First-principles data

Crystal; Space group; Case; Functional; Remark; Result
cubic CrKRb₂F₆; No. 225; -; r²SCAN+U; -; mean spins with what they induce (Cr) 3 μB
hexagonal SnZr₂; No. 194; -; HSE06; -; lowest optical phonon at the zone centre (negative if imaginary) 86.50 cm⁻¹
tetragonal Al₂MgTe₄; No. 121; -; r²SCAN+rVV10 shifted to the HSE06 gap; -; "calculated onset above band gap 0.16 eV; onset of direct absorption at 10 per μm 3.43 eV; direct absorption at 589 nm 0.00 per μm; efficiency of an ideal solar cell 0.5 μm thick by direct absorption 13.1 %"
monoclinic MnMg₂Ba₂F₁₀; No. 12; -; r²SCAN+U; -; calculated least direct gap 4.68 eV
rhombohedral Al₄GaPd₂; No. 166; -; r²SCAN; -; "electrons per atom (filled shells, Al 3p) 2.0; band centre from the Fermi level (filled shells, Al 3p) -3.42 eV"
tetragonal NaLi₃N₄H₈; No. 82; -; r²SCAN; -; "vibrational free energy (50 K) 181 meV/atom; vibrational free energy (100 K) 180 meV/atom; vibrational free energy (200 K) 174 meV/atom; vibrational free energy (298 K) 162 meV/atom; vibrational free energy (600 K) 99 meV/atom; vibrational free energy (1000 K) -28 meV/atom"
W (100)/antimonene monolayer contact; -; -; r²SCAN+rVV10; the sheet didn't stay whole; "unrelaxed work of separation 4.522 J/m²; spacing 1.922 Å; work function of the contact 4.220 eV; change of vacuum level on adding the sheet 0.270 eV"
monoclinic Pu₂BaLiBr₈; No. 10; -; r²SCAN+rVV10; -; states at Fermi level with spin-orbit coupling 0.50 per eV per atom
Ca6MoO8; I4/mmm; -; HSE06; -; sizes of the largest moments within atomic spheres (Mo) 1.10 μB
InAlAs (In fraction 0.5)/InP heterojunction, pseudomorphic on InP(110); -; -; HSE06 with spin–orbit coupling; -; "electron barrier from the first layer into the second -0.218 eV; hole barrier from the first layer into the second 0.183 eV; calculated first layer's gap 1.420 eV; calculated second layer's gap 1.384 eV"
monoclinic C₁₄H₁₆B₂FeO₄; No. 12; -; r²SCAN+rVV10; -; electron effective mass 3.40 m_e
tetragonal strontium ferrate(VI); No. 141; -; r²SCAN; -; formation energy -1.8 eV/atom
tetragonal rubidium metaperiodate; No. 88; Cl_O center, chemical potentials set by the host's decomposition products; r²SCAN with HSE06 band edges; -; formation energy with Fermi level in mid gap 2.01 eV
orthorhombic Cu₄TiHf₂Si₄; No. 71; -; r²SCAN; -; mean interband ε2 from 800 to 2500 nm 23
monoclinic yttrium oxyorthogermanate; No. 14; electron transport; HSE06 with spin–orbit coupling; -; "Seebeck coefficient at 600 K (doping 1e+18 per cm³) -490 μV/K; Seebeck coefficient at 600 K (doping 1e+19 per cm³) -294 μV/K; Seebeck coefficient at 600 K (doping 1e+20 per cm³) -122 μV/K"
rhombohedral MnPbLi₂F₆; No. 146; -; r²SCAN+U; -; sizes of spin moments (with spin-orbit coupling, Mn) 4.27 μB
monoclinic Ba₈N₂S; No. 12; -; r²SCAN+rVV10; -; "nearest neighbours (Ba–N) 2.46 Å; nearest neighbours (Ba–S) 3.12 Å"
triclinic Ga₃ZnON₃; No. 1; -; r²SCAN shifted to the HSE06 gap; -; "refractive index at long wavelengths 2.19; electronic permittivity 4.81; refractive index at 589 nm 2.29; birefringence at long wavelengths 0.031; birefringence at 589 nm 0.074; onset of direct absorption at 1 per μm 1.91 eV"
triclinic Mn₇P₆O₂₄; No. 2; -; r²SCAN+U; -; "elastic constant (C44) 28.7 GPa; elastic constant (C55) 47.6 GPa; elastic constant (C66) 39.1 GPa; elastic constant (C14) -19.1 GPa; elastic constant (C15) 8.1 GPa; elastic constant (C16) 1.0 GPa"
orthorhombic Ca₅Sr; No. 38; -; r²SCAN; -; nearest neighbours (Sr–Sr) 4.00 Å
orthorhombic Ni₃SrB; No. 74; -; r²SCAN; -; bulk modulus 106 GPa
cubic Mo₄TiHf; No. 216; -; r²SCAN; -; calculated band gap with spin-orbit coupling 0.00 eV
hexagonal W₃Se₄S₂; No. 187; Re_W center, 2h (1/3, 2/3, z) site with z = 0.32; r²SCAN+rVV10 with HSE06 band edges; The perfect crystal gains by a distortion that a defect or a carrier set off in another calculation, so it is probably unstable at 0 K, and these numbers are for the undistorted form; "transition level above valence band (+1/0) 1.02 eV; transition level below conduction band (+1/0) 0.06 eV"
rhombohedral Sc₃Y₂N₅; No. 160; -; r²SCAN; -; "lowest optical phonon at the zone centre (negative if imaginary) 46.99 cm⁻¹; mean electronic relative permittivity 6.083; long-wavelength refractive index (mean over directions) 2.466; birefringence (extraordinary less ordinary index) -0.016"